r2SCAN gives KRu<sub>2</sub>P<sub>2</sub> in I4/mmm, No. 139 a CIELAB lightness L* of 64, a colour parameter a* of -1, a b* coordinate in CIELAB colour space of -7 and a CIELAB chroma C* of 7.

evGW@r2SCAN predicts that In<sub>4</sub>AlPAs<sub>4</sub> in Imm2, No. 44 (at 1.5 GPa) has a theoretical minimum direct band gap of 1.152 eV.